DFT results

* (11-20)-oriented Ba1 P2 Pt2 Y1 surface (#164), 4.1 Å film: PBEsol vacuum work function 3.39 eV
* Sr3Cu2Ga7 (C2/m), (100) surface, 13.7 Å film: PBEsol vacuum work function 3.21 eV
* (30-31)-oriented B2 Ru3 Y1 surface (#191): r2SCAN+rVV10 vacuum work function 4.13 eV
* UCo (I213), (211) surface, ending in UCo over U: r2SCAN vacuum work function 3.39 eV
* (010)-oriented Ba1 Pd2 Sb1 Sn1 surface (#11), 9.3 Å film: r2SCAN+SOC vacuum work function 3.83 eV
* Y5Sn3 (I4/mcm), (100) surface, 11.9 Å film: optPBE-vdW vacuum work function 3.68 eV
* In8SbAs7 (F-43m), (111) surface, ending in 4 As over In: r2SCAN+rVV10 vacuum work function 5.84 eV
* (001)-oriented Ga2 O4 V1 surface (#74), outermost layer Ga, subsurface 2 O: r2SCAN vacuum work function 3.49 eV
* (213)-oriented B3 Cr5 surface (#140), no spin: r2SCAN vacuum work function 4.71 eV; vs measured: B3 Cr5 (I4/mcm): work function = 2.72 eV (extrapolated to 0 K from linear high-temperature dependence)
* (01-12)-oriented Ca1 Sc2 Te3 surface (#164): r2SCAN+rVV10 vacuum work function 3.01 eV
* (100)-oriented Os1 S1 Sb1 surface (#14), outermost layer S, subsurface Os: r2SCAN vacuum work function 4.88 eV
* (0001)-oriented hexagonal Laves phase YOs2 surface, outermost layer half a layer of Os, subsurface Y: r2SCAN vacuum work function 2.65 eV